DFT results

r²SCAN+rVV10 predicts that BaSnTe2 [P2_1/c] has an electrons per atom (filled shells, Ba 5p) of 6.0, a band centre from the valence band top (filled shells, Ba 5p) of -12.98 eV, an electrons per atom (filled shells, Sn 5s) of 1.8, a band centre from the valence band top (filled shells, Sn 5s) of -5.82 eV, an electrons per atom (filled shells, Sn 5p) of 2.1 and an electrons per atom (filled shells, Te 5s) of 1.8.

r²SCAN gives AsB2Ca3Pd9 [P-3m1] an electrons per atom (filled shells, Pd 4d) of 9.4, a band centre from the Fermi level (filled shells, Pd 4d) of -3.21 eV, an electrons per atom (filled shells, B 2p) of 2.5, a band centre from the Fermi level (filled shells, B 2p) of -4.49 eV, an electrons per atom (filled shells, As 4s) of 1.6 and a band centre from the Fermi level (filled shells, As 4s) of -11.94 eV.

r²SCAN gives Ag6Ga5Zn [C2/m] an electrons per atom (filled shells, Ga 4p) of 2.3 and a band centre from the Fermi level (filled shells, Ga 4p) of -3.89 eV.

r²SCAN+rVV10 predicts that CdLaRbS3 [Cmcm] has an electrons per atom (filled shells, Rb 4p) of 6.0, a band centre from the valence band top (filled shells, Rb 4p) of -9.88 eV, an electrons per atom (filled shells, La 5d) of 1.8, an electrons per atom (filled shells, La 4f) of 0.2, a band centre from the valence band top (filled shells, La 4f) of -0.69 eV and an electrons per atom (filled shells, Cd 4d) of 10.

r²SCAN+rVV10 predicts that As2RaSr2 [P-3m1] has an electrons per atom (filled shells, As 4s) of 1.8, a band centre from the valence band top (filled shells, As 4s) of -8.62 eV, an electrons per atom (filled shells, As 4p) of 5.0 and a band centre from the valence band top (filled shells, As 4p) of -0.59 eV.

r²SCAN gives CuFe3Rh12 [P4/mmm] an electrons per atom (filled shells, Fe 3d) of 6.4, a band centre from the Fermi level (filled shells, Fe 3d) of -3.68 eV, an electrons per atom (filled shells, Rh 4d) of 8.3, a band centre from the Fermi level (filled shells, Rh 4d) of -2.84 eV, an electrons per atom (filled shells, Cu 3d) of 9.7 and a band centre from the Fermi level (filled shells, Cu 3d) of -2.70 eV.

r²SCAN predicts that Al13Ga3 [Amm2] has an electrons per atom (filled shells, Ga 4s) of 1.1, a band centre from the Fermi level (filled shells, Ga 4s) of -5.83 eV, an electrons per atom (filled shells, Ga 4p) of 2.1, a band centre from the Fermi level (filled shells, Ga 4p) of -4.50 eV, an electrons per atom (filled shells, Al 3p) of 2.0 and a band centre from the Fermi level (filled shells, Al 3p) of -4.66 eV.

r²SCAN gives GaMg4Sn3Sr2 [P-4m2] an electrons per atom (filled shells, Ga 4s) of 1.6, a band centre from the Fermi level (filled shells, Ga 4s) of -5.55 eV, an electrons per atom (filled shells, Ga 4p) of 2.8, a band centre from the Fermi level (filled shells, Ga 4p) of -1.95 eV, an electrons per atom (filled shells, Sn 5s) of 1.7 and a band centre from the Fermi level (filled shells, Sn 5s) of -7.28 eV.

r²SCAN+rVV10 predicts that C7H6BFO2 [P-1] has an electrons per atom (filled shells, C 2p) of 2.8, a band centre from the valence band top (filled shells, C 2p) of -4.38 eV, an electrons per atom (filled shells, H 1s) of 0.6, a band centre from the valence band top (filled shells, H 1s) of -5.58 eV, an electrons per atom (filled shells, B 2p) of 1.3 and a band centre from the valence band top (filled shells, B 2p) of -4.66 eV.

r²SCAN+rVV10 gives Ca4SSe3 [P2/c] an electrons per atom (filled shells, Se 4p) of 5.4, a band centre from the valence band top (filled shells, Se 4p) of -1.50 eV, an electrons per atom (filled shells, S 3p) of 5.4 and a band centre from the valence band top (filled shells, S 3p) of -1.77 eV.

r²SCAN predicts that Ga2SnZn [Cmcm] has an electrons per atom (filled shells, Zn 3d) of 9.9, a band centre from the Fermi level (filled shells, Zn 3d) of -7.75 eV, an electrons per atom (filled shells, Ga 4s) of 1.4, a band centre from the Fermi level (filled shells, Ga 4s) of -5.76 eV, an electrons per atom (filled shells, Ga 4p) of 2.2 and a band centre from the Fermi level (filled shells, Ga 4p) of -3.93 eV.

r²SCAN gives MnZn5 [Cm] an electrons per atom (filled shells, Mn 3d) of 5.8, a band centre from the Fermi level (filled shells, Mn 3d) of -2.87 eV, an electrons per atom (filled shells, Zn 3d) of 10 and a band centre from the Fermi level (filled shells, Zn 3d) of -7.91 eV.

r²SCAN gives K3La2YO6 [C2/m] an electrons per atom (filled shells, Y 4d) of 1.2, a band centre from the valence band top (filled shells, Y 4d) of -1.40 eV, an electrons per atom (filled shells, O 2p) of 5.0 and a band centre from the valence band top (filled shells, O 2p) of -0.97 eV.

r²SCAN gives NSnTi2 [R3m] an electrons per atom (filled shells, Ti 3d) of 2.8, a band centre from the Fermi level (filled shells, Ti 3d) of -2.71 eV, an electrons per atom (filled shells, Sn 5s) of 1.4, a band centre from the Fermi level (filled shells, Sn 5s) of -8.14 eV, an electrons per atom (filled shells, Sn 5p) of 2.8 and a band centre from the Fermi level (filled shells, Sn 5p) of -4.09 eV.

r²SCAN predicts that GeRh4V3 [P2_1] has an electrons per atom (filled shells, Ge 4p) of 3.0 and a band centre from the Fermi level (filled shells, Ge 4p) of -4.58 eV.

r²SCAN gives Cu4La2Si3Zn [P-4m2] an electrons per atom (filled shells, Zn 3d) of 10, a band centre from the Fermi level (filled shells, Zn 3d) of -7.41 eV, an electrons per atom (filled shells, Si 3p) of 3.3 and a band centre from the Fermi level (filled shells, Si 3p) of -2.88 eV.